Simulation summary

With r²SCAN+rVV10, we obtain for ordered NaSn0.5Ge0.5I1.5Br1.5 in R3 (remark: without LO-TO splitting) a highest optical phonon frequency at Γ of 168 cm⁻¹.
With r²SCAN, we obtain for hexagonal vanadium disilicide a D(E_F) of 0.52 per eV per atom.
Calculations on Ru migration by the interstitial mechanism in GaAs (zinc-blende, charge 0, unpaired electrons: 2) with r²SCAN (remark: The search reached its limit of time before it had tried every likely hop, so a lower path is likelier than usual) yield an E_mig for diffusion in three dimensions of 0.88 eV.
With r²SCAN, we obtain for ordered Sc2CuGa0.5Al0.5 in R-3m a minimum Sc–Cu interatomic distance of 2.75 angstrom, a minimum Sc–Ga interatomic distance of 2.83 angstrom and a minimum Sc–Al interatomic distance of 2.88 angstrom.
With r²SCAN+U+rVV10, we obtain for Li2MnGeBr6 in R3 a volume per atom of 24.9 A^3/atom.
With HSE, we obtain for the (0001) surface of barium gallium oxide BaGa4O7 in P6_3/m (Ga-terminated, with 3 O beneath, from the bulk band edges) a conduction band minimum below the vacuum level of 2.87 eV.
Calculations on CdAl2Br8 (cadmium tetrabromoaluminate) in C2/m with r²SCAN+rVV10 yield a conduction-band effective mass at 12° from the a axis of 0.50 m0, an effective mass of electrons along the crystallographic b axis of 0.77 m0 and an electron effective mass at 12° from the normal to the ab plane of 0.80 m0.
Calculations on Ga3AlN3Sb in Amm2 with MACE-MPA-0 (machine-learned potential) (remark: without LO-TO splitting) yield a highest optical phonon frequency at Γ of 424 cm⁻¹.
With r²SCAN, we obtain for a Ni2Ga3/AlGaN2(000-1) Schottky contact a γ_int of 2.03 J/m2.
With GGA-PBEsol, we obtain for RuCo5 in P-62m a volume per atom of 10.7 A^3/atom.
With HSE, we obtain for the silver manganese vanadium oxide AgMnV2O7 in C2 an electronic dielectric constant of 4.85, a refractive index of 2.20, a double refraction of 0.299, a reflectance in the transparent region below the gap of 0.141 and an α_el of 19.2 Å³ per formula unit.
Calculations on Pu(HPO3)2 in P-3m1 with r²SCAN+rVV10 shifted to the HSE06 gap yield a refractive index at 589 nm (E ⊥ c) of 1.78 and a refractive index at 589 nm for light polarized along c of 1.67.
Calculations on the (110) surface of La5Cu4Zn in P4/mmm (5.1 Å film) with HSE (remark: doubtful: it includes the strain energy of another functional's geometry) yield a specific surface energy of 0.80 J/m2.
Calculations on the francium lutetium selenide FrLuSe2 in R-3m with r²SCAN+rVV10 shifted to the HSE06 gap yield a theoretical onset–gap separation (E_onset − E_gap) of 0.38 eV, an absorption threshold for vertical transitions at α = 10 μm⁻¹ of 3.37 eV, a direct contribution to the absorption coefficient at 589 nm of 0.00 per μm and an ideal solar cell efficiency η (thickness L = 0.5 μm, direct absorption) of 4.7 %.
Calculations on ordered Ba0.6Sr0.4 in P2_1/m with r²SCAN yield a formation energy per atom of 0.01 eV/atom.
Calculations on Zn_Sn in barium zinc tin oxide BaZn3Sn4O12 in Im-3 with r²SCAN with HSE06 band edges yield a number of singly occupied orbitals in the +2 charge state of 2, a number of singly occupied orbitals in the 0 charge state of 2, a number of singly occupied orbitals in the -1 charge state of 1 and a number of singly occupied orbitals in the -2 charge state of 0.00.
With SCAN+rVV10, we obtain for L10 VRh a density of states within about 0.2 eV of the Fermi energy of 1.011 states/eV per atom and an average electron speed at the Fermi level of 4.563 10⁵ m/s.
Calculations on the ytterbium cobalt germanide YbCoGe2 in Cmcm with r²SCAN yield a phonon cutoff frequency of 314 cm⁻¹, a mean phonon frequency of 152 cm⁻¹, a Debye temperature from the mean phonon frequency of 292 K, a largest phonon band gap of 10 cm⁻¹, a zero-point energy (ZPE) of 28.3 meV atom⁻¹ and a c_v at 298 K of 0.250 J/g·K.
With r²SCAN with HSE06 band edges, we obtain for F_O in W2O3(PO4)2 in Pnma (4c position, (x, y, z) = (0.49, 0.25, 0.11), growth chemical potentials minimizing the defect's E_form) (remark: further charges may be stable) a defect formation energy at the valence band maximum (q = +1) of -3.10 eV and a defect formation energy at the valence band maximum (q = 0) of -0.04 eV.
Calculations on the Co-Ni compound Co2Ni7 in P-31m with r²SCAN with spin–orbit coupling yield an orbital moment of Co for c-axis magnetisation of 0.066 μ_B and a m_orb(Co) for M ∥ [1 −1 0] of 0.074 μ_B.
With LDA, we obtain for Rh7Co in I4/mmm a net spin moment of 0.00 μB per atom.
Calculations on MgNi4O8 in R-3m (at 300 K) with r²SCAN+U yield a median phonon mean free path for heat conduction of 76 nm, a v_median of heat-carrying phonons of 4.5 km s⁻¹ and a median phonon lifetime (heat-carrying modes) of 15 ps.
In the lab, BeSe (F-43m) shows a band gap of 4.3 eV (adamantine, 300 K). Calculations on B3 beryllium selenide (r2SCAN-optimized structure) with mBJ yield a theoretical bandgap energy of 3.56 eV.
With r²SCAN, we obtain for La2Ta3Ge4 in P21/c a free-carrier plasma frequency of 2.24 eV, an RMS Fermi velocity of 2.59 ×10⁵ m/s, a product of resistivity and mean free path of 27.6 ×10⁻¹⁶ Ω m², a smallest principal plasma frequency of 1.96 eV, a max. plasma freq. of 2.45 eV and a resistivity–mean free path product along the best axis of 21.8 ×10⁻¹⁶ Ω m².